First-principles data

crystal, symmetry, method, wavenumber of the lowest-lying optical phonon at the Brillouin zone centre (negative if imaginary) [cm^-1]
BaAu2P4, Fddd, HSE06, 19.96
NiAu2Cu, Pmmm, HSE06, 76.62